According to r²SCAN, La12ZnSi5 (Immm) has a states at the Fermi level of 0.92 per eV per atom.